Computed values

tetragonal CoGaNi2 in P4/mmm, No. 123, (001) plane strained biaxially by -1% by r2SCAN => calculated band-gap energy 0.00 eV
orthorhombic CuNa2P in Cmcm, No. 63 by HSE06 => calculated band-gap energy 1.32 eV
hexagonal Al6LaNi4 in P-6m2, No. 187 by r2SCAN => calculated band-gap energy 0.00 eV
Zr12Ti3CrRu8O4 in R-3m by r2SCAN => calculated band-gap energy 0.00 eV